DFT results

r2SCAN with HSE06 band edges predicts that the point defect Mo_V in brannerite-type ZnV2O6 (remark: further charges may be stable) has a zero-phonon transition energy for hole capture by the q = 0 defect of 3.19 eV, a relaxation energy for hole capture in charge state 0 of 0.66 eV, a ⟨ħω⟩ (h⁺ capture, initial q = 0) of 73 meV, a lower bound to the Huang-Rhys S factor for hole capture at a centre in charge state 0 of 9.0, a classical activation energy for non-radiative capture of a hole by the defect with charge 0 of 2.42 eV and a vertical emission energy for radiative hole capture by the 0 state of 2.53 eV.